Q: What does HSE06 give for BiInSeS2 (P21/m)?
A: The computed direct gap E_g^dir is 2.01 eV and the computed band gap including spin-orbit coupling is 1.28 eV.